{"formula": "cubic Ni4RhTi", "sg": "F-43m", "xc": "GGA-PBEsol", "formation energy [eV/atom]": -0.3}
{"formula": "monoclinic Pt2La5O12", "sg": "C2/m", "xc": "r2SCAN meta-GGA", "remark": "may be too low, without LO-TO splitting", "maximum phonon frequency [cm⁻¹]": 639}
{"formula": "amorphous Sb48Se52", "xc": "r2SCAN+rVV10", "remark": "a learned potential made the glass", "average Born dynamical charge of antimony [e]": 2.50, "average Born dynamical charge of selenium [e]": -2.31}
{"formula": "In2GeTe", "sg": "I-42d", "xc": "r2SCAN+rVV10", "remark": "may be too low, without LO-TO splitting", "maximum phonon frequency [cm⁻¹]": 247}
{"formula": "Pa-3 RuS2(100)/P-4m2 AlGaAs2(001) [zincblende (100)]", "xc": "r2SCAN+rVV10 with HSE06 band edges", "valence-band offset (RuS2 minus AlGaAs2) [eV]": -0.883, "conduction-band offset (RuS2 minus AlGaAs2) [eV]": -0.884}
{"formula": "orthorhombic InAuTi4", "sg": "Cmmm", "xc": "r2SCAN meta-GGA", "ε″ (interband, 0.5 eV)": 54, "ε″ (interband, 0.75 eV)": 47, "ε″ (interband, 1 eV)": 35, "ε″ (interband, 1.25 eV)": 37, "ε″ (interband, 1.5 eV)": 37, "ε″ (interband, 2 eV)": 24}
{"formula": "UMoO5", "sg": "Pcca", "case": "at 300 K", "xc": "r2SCAN+U", "ω at 50% κph accumulation [cm⁻¹]": 67, "ω at 90% κph accumulation [cm⁻¹]": 227}
{"formula": "monoclinic C10H14Cu2I2N4Se2", "sg": "P2_1/c", "xc": "r2SCAN+rVV10", "bulk modulus [GPa]": 19}
{"formula": "cubic Ni7Nb", "sg": "Fm-3m", "xc": "LDA+SOC", "D(E) averaged from about 0.2 eV below to about 0.2 eV above EF [states/eV per atom]": 1.319, "highest spin magnetic moment among all atomic sites [μ_B]": 0.000}
{"formula": "L12 Rh3Zr", "xc": "vdW-DF2", "a [Å]": 4.062, "measured": "a = 3.921 Å (Cu3Au type)"}
{"formula": "Ti5Al2Sn", "sg": "Fmmm", "case": "(111) surface", "xc": "r2SCAN meta-GGA", "specific surface energy [J m⁻²]": 1.7}
{"formula": "barium monoferrite (Fe2BaS4)", "sg": "I4/m", "xc": "r2SCAN meta-GGA", "largest atomic magnetic moment [μ_B]": 3.16, "μ0M [T]": 0.00}